Calculated properties

With DFT (r2SCAN), we obtain for InIrSe3 (space group C2/m) a centre of gravity of the occupied Se 4p states with respect to the top of the valence band of -3.64 eV.